{"formula": "HgLiCsS2", "sg": "I-4m2", "xc": "DFT-LDA", "average volume per atom [Å^3/atom]": 23.6}
{"formula": "CaSr3", "sg": "Pmmm", "xc": "r²SCAN", "average volume per atom [Å^3/atom]": 53.0}
{"formula": "C16H28N2NiO8", "sg": "P-1", "xc": "r2SCAN+rVV10", "Vzz(N) [×10²¹ V/m²]": -7.72, "N quadrupolar asymmetry parameter ηQ": 0.03, "abs(CQ) for N [MHz]": 3.82, "highest ν_NQR(N) [MHz]": 2.89, "Vzz(Ni) [×10²¹ V/m²]": 15.1, "Ni quadrupolar asymmetry parameter ηQ": 0.02}
{"formula": "BaAg(SeO3)2", "sg": "C2/c", "xc": "r²SCAN", "remark": "has imaginary modes; may be too low, without LO-TO splitting", "highest phonon frequency ω_max [cm-1]": 856}
{"formula": "URbSbO6", "sg": "Imma", "xc": "r²SCAN", "Vzz(Rb) [×10²¹ V/m²]": -1.62, "Rb quadrupolar asymmetry parameter ηQ": 0.23, "abs(CQ) for Rb [MHz]": 5.21, "highest ν_NQR(Rb) [MHz]": 2.63, "Vzz(U) [×10²¹ V/m²]": -16.6, "U quadrupolar asymmetry parameter ηQ": 0.76}
{"formula": "ilmenite-type zinc metagermanate", "xc": "GGA-PBEsol", "lowest zone-center optical phonon frequency (negative if imaginary) [cm-1]": 125.8, "one-third of the trace of the high-frequency dielectric tensor": 4.467, "n∞ (orientational average)": 2.113, "birefringence (ne − no)": -0.047}
{"formula": "RhY6Se3S2", "sg": "C2/m", "xc": "r²SCAN", "unscreened intraband plasma energy [eV]": 2.84, "lowest bare plasma energy over all polarisations [eV]": 2.26, "lowest plasmon energy [eV]": 16.61, "negative of the ratio of the real to the imaginary part of the permittivity at 633 nm": 0.13, "fraction of incident sunlight absorbed by an opaque specimen [%]": 51, "light transmittance τv of a 10 nm layer [%]": 59}
{"formula": "MnNiS2O8", "sg": "P-3m1", "xc": "r²SCAN", "bulk modulus K [GPa]": 106}
{"formula": "ZnAgPS4", "sg": "Pna21", "case": "H_i, in the growth regime where the defect forms most readily", "xc": "r2SCAN with HSE06 band edges", "remark": "further charges may be stable", "E_f(q = +1, EF = E_VBM) [eV]": -0.05, "E_f(q = 0, EF = E_VBM) [eV]": 2.08, "E_f(q = -1, EF = E_VBM) [eV]": 3.62}
{"formula": "β-Ga2O3–β-AlIn0.5Ga0.5O3 heterointerface (substrate: β-AlIn0.5Ga0.5O3(001))", "xc": "a dielectric-dependent hybrid + spin-orbit coupling", "remark": "this method failed a lab check: barrier for holes", "barrier height for holes going from the first layer to the second layer [eV]": 0.0216}
{"formula": "Ir3RuLu2", "sg": "P63/mmc", "xc": "r2SCAN, from the Fermi surface", "average unscreened plasma frequency [eV]": 3.60}
{"formula": "chalcopyrite CdGeAs2", "sg": "I-42d", "xc": "mBJ", "conduction-band effective mass [m0]": 0.05, "expt.": "electron mass = 0.035 m_e (chalcopyrite, 300 K)"}